crystal	symmetry	theory	result
schafarzikite-type MgO4Sb2	-	r2SCAN+rVV10	cell volume per atom 15.1 Å^3/atom
Al5Co	Pmma	r2SCAN	product of resistivity and electron mean free path along the least favourable axis 21.6 ×10⁻¹⁶ Ω m²